Formula; Space group; System; Functional; Result
Na2TcI6; R-3, no. 148; u: 3.9, double counting: following, kelvin: 600; PBEsol+DMFT at 600 K with U = 3.9 eV; relative DMFT spectral weight of the magnetic ions at the poorer gap edge (taken as 0 for no gap or a gap set by a wide band) 20 %
BaGeF4; P4/nmm, no. 129; -; r2SCAN+rVV10; harmonic mean of the directional hole effective masses 1.944 m_0
K3OsNb2O9; P-3m1, no. 164; -; r²SCAN; theoretical minimum direct band gap 0.53 eV
YbCl2; Fm-3m; -; DD-r2SCANH with spin-orbit coupling; theoretical energy gap 3.80 eV
Sn12As2P7; P3m1, no. 156; -; r2SCAN, for the best-conducting or the mean polarisation; lowest plasmon energy (best-conducting or mean polarization) 16.52 eV
Gd2Ta2C3; R-3m, no. 166; -; r2SCAN+rVV10; "mass density 11.11 g cm⁻³; E_compound − E_competing phases 1 meV atom⁻¹; E_coh per atom 7.47 eV per atom; total DOS at the Fermi energy 0.35 per eV per atom"
ZrSnO4; I41/amd, no. 141; -; GGA-PBEsol; lowest ω_opt(Γ) (< 0 if imaginary) 44.13 cm⁻¹
NaPb3; Pm-3m, no. 221; -; LDA; near-Fermi-level density of states (DOS, window half-width ≈ 0.2 eV) 0.508 states/eV per atom